Calculated properties

## hexagonal Ti$_{2}$PdN (space group #194)
DFT-r2SCAN results
unit cell volume: 101.4 Å³
number of formula units Z: 2

## orthorhombic Co$_{2}$NiSi$_{6}$ (space group #71)
DFT-PBE results
unit cell volume (18 atoms): 232.5 Å³

## rhombohedral Y$_{2}$Mg$_{2}$NiCuBi$_{4}$ (space group #160)
HSE06+D3 results
unit cell volume (hexagonal axes): 706.2 Å³
number of atoms in the cell: 30

## tetragonal Fe$_{4}$CoPd$_{2}$Ni (space group #139)
MACE-MPA-0 (machine-learned potential) results
unit cell volume (16 atoms): 204.5 Å³

## tetragonal Ca$_{2}$ZnN$_{2}$ (space group #139)
DFT-r2SCAN results
unit cell volume (Z = 2): 159.5 Å³

## orthorhombic HgTaF$_{7}$ (space group #63)
DFT-r2SCAN results
unit cell volume (36 atoms): 648.7 Å³
volume per atom: 18.02 Å³

## monoclinic Ga$_{3}$PAsSb (space group #8)
PET-MAD-S 1.6 (machine-learned potential) results
unit cell volume: 284.7 Å³
number of atoms in the cell: 12

## trigonal MgCdSn$_{8}$Se$_{10}$ (space group #156)
MACE-MPA-0 (machine-learned potential) results
unit cell volume (20 atoms): 656.4 Å³

## orthorhombic Gd$_{2}$Te$_{3}$ (space group #62)
DFT-r2SCAN results
unit cell volume: 626.6 Å³
number of formula units Z: 4

## triclinic BaMnP$_{2}$O$_{7}$ (space group #2)
DFT-HSE06 results
unit cell volume: 297.2 Å³
number of formula units Z: 2

## trigonal La$_{7}$ScTi$_{8}$Sb$_{8}$O$_{48}$ (space group #149)
r2SCANh results
unit cell volume: 947.5 Å³
number of formula units Z: 1
volume per atom: 13.16 Å³

## tetragonal BeZn$_{3}$O$_{4}$ (space group #121)
DFT-HSE06 results
unit cell volume: 166.1 Å³
number of formula units Z: 2

## CuAu-ordered GaAlAs$_{2}$
WC results
unit cell volume: 91.93 Å³
number of formula units Z: 1
volume per atom: 22.98 Å³

## Hf6ZrSnO16 (space group Amm2)
DFT-r2SCAN results
unit cell volume: 532.2 Å³
number of formula units Z: 2

## trigonal Nb$_{5}$MoC$_{3}$N$_{3}$ (space group #156)
PET-OMat-S (machine-learned potential) results
unit cell volume (12 atoms): 134.7 Å³

## WZ AlAs
HSE06+D3 results
unit cell volume: 88.60 Å³
number of formula units Z: 2
volume per atom: 22.15 Å³

## trigonal Al$_{3}$PAs$_{2}$ (space group #156)
PET-OMAD-S+D3(BJ) (machine-learned potential) results
unit cell volume (12 atoms): 257.4 Å³
volume per atom: 21.45 Å³

## cubic ZnSe
revTPSS results
unit cell volume: 183.1 Å³
number of formula units Z: 4

## monoclinic RuIrTaSe$_{6}$ (space group #12)
r2SCAN+rVV10 results
unit cell volume: 778.0 Å³
number of formula units Z: 4

## cubic MgZnO$_{2}$ (space group #227)
MACE-MPA-0 (machine-learned potential) results
unit cell volume: 633.2 Å³
number of formula units Z: 16
volume per atom: 9.894 Å³

## monoclinic TlVO$_{3}$ (space group #11)
r2SCAN+U+rVV10 results
unit cell volume (10 atoms): 156.5 Å³
volume per atom: 15.65 Å³

## rhombohedral Pb$_{3}$Sn$_{2}$S$_{2}$Se$_{3}$ (space group #160)
LC-ωPBE results
unit cell volume (hexagonal axes): 831.9 Å³
number of formula units Z: 3

## orthorhombic Ti$_{2}$NiSn (space group #40)
DFT-r2SCAN results
unit cell volume: 260.6 Å³
number of formula units Z: 4

## BaZn2F6 (space group C2/m)
DFT-r2SCAN results
unit cell volume: 286.2 Å³
number of atoms in the cell: 18